First-principles data

Formula & Method & Ideal work of separation (W$_{sep}$) [J/m^2] & Shortest nearest-neighbor distance across the interface [Å] & Interface dipole potential step ΔV [eV] \\
\hline
Pm-3m CsBr(110) on F-43m CdSe(110) & r2SCAN+rVV10 & 0.360 & 3.03 & -2.09 \\